Simulation summary

compound  space group  method  cell volume [Å³]  number of formula units Z
Li2CaTiO4  I-42m  MACE-MPA-0 (machine-learned potential)  187.7  2